With hybrid DFT (HSE06), we obtain for Li1 Mo3 O16 P3 in No. 2 a calculated band gap of 2.07 eV. Calculations on OF2 in Pnma (at 2 GPa) with rev-vdW-DF2 yield a calculated band gap of 2.05 eV. With DFT (r2SCAN), we obtain for Cu1 Fe1 in No. 123 a calculated band gap of 0.00 eV. Calculations on Al3 B2 Fe4 in No. 123 with DFT (r2SCAN) yield a calculated band gap of 0.00 eV. With HSEsol, we obtain for the Rh1 Ti2(001) surface in No. 139 (9.7 Å film) a calculated band gap of 0.00 eV. In experiments on bulk Rh1 Ti2 (phase not stated), the band gap is 0 eV (a metal, no gap). Calculations on B6 Mg1 Sc2 in No. 191 with DFT (r2SCAN) yield a calculated band gap of 0.00 eV. Calculations on Nb2TiMo3 in Cmm2 with hybrid DFT (HSE06) yield a calculated band gap of 0.00 eV. Calculations on Al1 Ga1 N2 in No. 26 with r²SCANh yield a calculated band gap of 4.35 eV.